DFT results

According to r2SCAN+SOC, positive charge carriers (holes) in ZnGa₂TeSe₃ (P1, No. 1) has a max. power factor/τ (T = 300 K) of 7.8 ×10¹⁰ W/(m K² s), a max. power factor/τ (T = 600 K) of 25 ×10¹⁰ W/(m K² s) and a max. power factor/τ (T = 900 K) of 42 ×10¹⁰ W/(m K² s).
According to r2SCAN+rVV10, Cu₂Be₃Te₄ (P-4m2, No. 115) has a magnetic moment of 0.00 Bohr magnetons per atom.